Compound & Symmetry & Functional & Fermi-level density of states g(E$_F$) in the presence of SOC [per eV per atom] \\
\hline
SrPtAl$_2$ & No. 63 & DFT-r2SCAN & 0.44 \\